Calculated properties

Task: estimate the r²SCAN result for Ta3In [P4/mmm].
Answer: real permittivity ε′ at 633 nm 2.7 and Im(ε) at 633 nm 23